{"formula": "matlockite-type SrClF", "sg": "P4/nmm", "xc": "r²SCAN+rVV10", "largest acousto-optic figure of merit for longitudinal sound [10⁻¹⁵ s³/kg]": 1.96, "largest Brillouin figure n⁷p²/ρv [10⁻⁹ m² s/kg]": 67.0, "change of the mean refractive index with pressure [10⁻³ per GPa]": 6.47, "largest stress-optic coefficient [per TPa]": 2.80}
{"formula": "InAsF6", "sg": "R-3", "xc": "r²SCAN+rVV10", "largest acousto-optic figure of merit for longitudinal sound [10⁻¹⁵ s³/kg]": 31.65, "largest Brillouin figure n⁷p²/ρv [10⁻⁹ m² s/kg]": 320.9, "change of the mean refractive index with pressure [10⁻³ per GPa]": 27.27, "largest stress-optic coefficient [per TPa]": 16.3}